DFT results

| crystal | symmetry | method | magnetic moment per atom [Bohr magnetons per atom] |
|---|---|---|---|
| LaPdTe | P4/nmm | DFT-PBE | 0.0 |